## rhombohedral CdZn2F6 (space group R-3, no. 148)
r2SCAN+rVV10 results
volume of the conventional unit cell (hexagonal axes, 27 atoms): 335.9 Å³